crystal, space group, theory, result
Ta2N2SO, P-1, DFT-PBEsol, cell volume V (12 atoms) 144.4 Å³
Ni2ScSbO6, R3, r2SCAN+U+rVV10, cell volume V (hexagonal axes) 323.4 Å³; number of atoms in the cell 30
BiMnO3, R3c, SevenNet-l3i5 (machine-learned potential), cell volume V (hexagonal axes) 384.9 Å³; number of formula units Z 6
In2S2Te, I4_1md, DFT-r2SCAN, cell volume V (20 atoms) 644.4 Å³
Nb3SeS3, P6_3/m, DFT-r2SCAN, cell volume V 287.7 Å³; number of atoms in the cell 14
Rb2NaIrCl6, P-3m1, PET-OMAD-S+D3(BJ) (machine-learned potential), cell volume V (Z = 1) 254.0 Å³
LaNiBi, F-43m, DFT-r2SCAN, cell volume V 301.4 Å³; number of atoms in the cell 12; volume per atom 25.12 Å³
Na2RaSnSe4, I-42m, PET-MAD-S 1.6 (machine-learned potential), cell volume V 504.3 Å³; number of formula units Z 2; volume per atom 31.52 Å³
RbLiPtF6, P312, DFT (LDA), cell volume V (9 atoms) 136.7 Å³; volume per atom 15.19 Å³
K9Ca3Rh4Si4, Fmmm, DFT-r2SCAN, cell volume V 15150 Å³; number of formula units Z 16
ZnPt7(SO4)8, P-1, DFT-HSE06, cell volume V 723.4 Å³; number of formula units Z 1; volume per atom 15.07 Å³
K3LaAc2Te6, C2/m, r2SCAN+rVV10, cell volume V (24 atoms) 959.3 Å³; volume per atom 39.97 Å³
LaZn7Al5, Imm2, DFT-r2SCAN, cell volume V (26 atoms) 437.8 Å³; volume per atom 16.84 Å³
NaInSeTe, C2/m, PET-OMAD-S (machine-learned potential), cell volume V (16 atoms) 440.4 Å³
Li2CaGd3Ru2O12, P1, DFT-r2SCAN, cell volume V (20 atoms) 229.0 Å³
SnGeGaSb3Te8, Pm, PBE+D3(BJ), cell volume V 405.0 Å³; number of formula units Z 1
Ni3AuInBi, P3m1, DFT-PBEsol, cell volume V (6 atoms) 91.77 Å³
CuFePCl, Pmm2, PBE+D3(BJ), cell volume V 70.49 Å³; number of formula units Z 1
Zn4SnSiO8, I-4, SevenNet-l3i5+D3(BJ) (machine-learned potential), cell volume V (28 atoms) 353.5 Å³
Al2PAs, P-3m1, DFT-PBEsol, cell volume V 271.2 Å³; number of atoms in the cell 16
CuTiTaO5, P2_1/c, DFT-r2SCAN, cell volume V (32 atoms) 435.2 Å³
HgZn3S4, P-43m, r2SCAN+rVV10, cell volume V 166.2 Å³; number of formula units Z 1
L-SbOF, Pnma, r2SCAN+D4, cell volume V 192.8 Å³; number of atoms in the cell 12
Ag2InSn, P2_1/m, DFT-PBEsol, cell volume V 167.3 Å³; number of formula units Z 2
Au2PbGa2, P6_3/mmc, DFT (LDA), cell volume V (Z = 2) 206.2 Å³; volume per atom 20.62 Å³
Fr2AgSbBr2Cl4, I4/mmm, DFT-PBEsol, cell volume V (Z = 2) 627.8 Å³; volume per atom 31.39 Å³
HgTl2Cl2, I4/mmm, OFR2, cell volume V (10 atoms) 342.0 Å³
zinc-blende MgSe, -, DFT-r2SCAN, cell volume V (Z = 4) 210.3 Å³
Li(H2SeO3)(HSeO3), Pc, revPBE+D3, cell volume V (24 atoms) 259.2 Å³
SiGe3C4, P-43m, CHGNet 0.3.0 (machine-learned potential), cell volume V 93.84 Å³; number of formula units Z 1
Cd3NbAu4, P4/mmm, DFT-r2SCAN, cell volume V (8 atoms) 147.1 Å³
RbNiRu2O8, C2/m, r2SCAN+U, cell volume V 382.8 Å³; number of formula units Z 2